DFT results

## Al4SbAs3 (space group P-43m), Mn on Al's site
DFT-HSE06 results
(0/−) level relative to the valence band maximum: 0.44 eV
(0/−) level's depth below the conduction band minimum: 0.92 eV